Computed values

Crystal & Symmetry & Theory & Remark & Result & measured \\
\hline
Ba$_{3}$InB$_{9}$O$_{18}$ & P6$_{3}$/m & r²SCAN & has imaginary modes & high-frequency dielectric constant 2.88; refractive index 1.70; birefringence Δn 0.111; R (below E$_{g}$) 0.067; clamped-ion polarisability 33.8 Å³ per formula unit; ω$_{LO}$,max 1526 1/cm & - \\
α-B & R-3m & HSE06 & - & high-frequency dielectric constant 8.38; refractive index 2.90; birefringence Δn 0.382; R (below E$_{g}$) 0.237; clamped-ion polarisability 1.23 Å³ per formula unit & B (beta-rhombohedral, R-3m): electronic permittivity 8.4 (polycrystal, short-wavelength side of the 21 um absorption band); B (phase not stated): refractive index 3.4 \\